Computed values

compound & symmetry & case & functional & remark & result \\
\hline
LiGaSTe & P3m1 & - & rev-vdW-DF2 & - & volume 22.6 Å³ per atom \\
PtNiSi2 & Pm & -0.8% biaxial strain in the (001) plane & r2SCAN & - & density of states within about 0.4 eV of the Fermi level 0.279 states/eV per atom; energy relative to the unstrained cell 1.668 meV/atom; mean in-plane stress, positive in tension -2.428 GPa \\
tetragonal ScAuAg₂ & P4mm, no. 99 & - & HSE06 & - & density of states within about 0.2 eV of the Fermi level 0.345 states/eV per atom; mean Fermi velocity 7.109 10⁵ m/s \\
monoclinic In₄SiS₄ & Cc, no. 9 & p-type carriers & r²SCAN + SOC & The undoped crystal's own electrons and holes change the coefficient by 10 μV/K or more up to 10¹⁸ per cm³ at 900 K, and the second set's often at heavier doping and lower temperature too. Those values hang on the gap, and on giving electrons and holes the same relaxation time. r2SCAN usually makes a gap too narrow. HSE06 gives these bands a gap of 1.18 eV & Seebeck coefficient at 300 K (doping 1e+18 per cm³) 551 μV/K; Seebeck coefficient at 300 K (doping 1e+19 per cm³) 354 μV/K; Seebeck coefficient at 300 K (doping 1e+20 per cm³) 166 μV/K; Seebeck coefficient at 300 K (doping 1e+21 per cm³) 37 μV/K \\
Dy2CdS4 & Fd-3m & (111) surface, ending in half a plane of Dy over Cd, from the bulk band edges & HSE06 & 4f levels left out & surface electron affinity 3.28 eV \\
orthorhombic VWB₂ & Amm2, no. 38 & - & r2SCAN & - & mean interband ε2 from 800 to 2500 nm 34 \\
orthorhombic Ba₃Sb₂O & Pbam, no. 55 & - & r²SCAN + SOC & The undoped crystal's own electrons and holes change the coefficient by 10 μV/K or more up to 10¹⁸ per cm³ at 600 K and up to 10¹⁹ at 900 K, and the second set's often at heavier doping and lower temperature too. Those values, of which some even have their sign reversed, hang on the gap, and on giving electrons and holes the same relaxation time. r2SCAN usually makes a gap too narrow. HSE06 gives these bands a gap of 0.90 eV & undoped Seebeck coefficient (300 K) -225 μV/K; undoped Seebeck coefficient (600 K) -123 μV/K \\
monoclinic Li₂SnV₃O₈ & Cc, no. 9 & - & PBEsol+U+V (each end's U and V by linear response) & - & mean voltage for removing all the Li, by PBEsol+U+V 3.62 V \\
K2Na3InCl6 & C2/m & - & r²SCAN+rVV10 & - & electron density of states mass 2.1 m_e; effective density of conduction states at 300 K 7.6e+19 per cm³; distance to the next conduction band 1.00 eV; hole mass 2.0 m_e; hole density of states mass 3.3 m_e; effective density of valence states at 300 K 1.5e+20 per cm³ \\
triclinic C₁₀H₉FN₂O₄ & P1̄, no. 2 & - & r²SCAN+rVV10 & - & energy above hull 400 meV/atom; cohesive energy 4.89 eV/atom; density 1.75 g/cm³ \\
MgCu4Sb & F-43m & - & r2SCAN & - & reflectance (450 nm) 63 %; reflectance (550 nm) 60 %; reflectance (633 nm) 68 %; reflectance (650 nm) 69 % \\
trigonal Si₃N₄(101̄0)/monoclinic LaTaO₄(100) & - & - & r²SCAN+rVV10 with HSE06 band edges & - & valence offset (film less substrate) 2.61 eV; conduction offset (film less substrate) 3.75 eV \\
trigonal AgMgVCl₆ & P3̄1c, no. 163 & - & r²SCAN+U & - & distance to the next valence band of its spin 0.00 eV \\
trigonal Bi₂In₄S₉ & P3̄c1, no. 165 & - & r²SCAN shifted to the HSE06 gap + SOC & - & computed onset above band gap 0.29 eV; onset of direct absorption at 10 per μm 2.21 eV; direct absorption at 589 nm 3.7 per μm; efficiency of an ideal solar cell 0.5 μm thick by direct absorption 18.7 % \\
rhombohedral Cu₄Al & R3̄m, no. 166 & +3.6% shear, axes [0001] and [112̄0] & PBEsol & - & computed band gap 0.00 eV \\
tetragonal SrCaPbCl₆ & P4₂nm, no. 102 & - & r²SCAN+rVV10 & - & distance to the next valence band 0.00 eV \\